Q: What does PBEsol+SOC give for a film with its surfaces parallel to the (010) planes of Ni$_2$Pt (thickness ~11 Å, Fe replacing the outermost Ni atoms)?
A: The magnetization M is 0.9 μ_B/atom.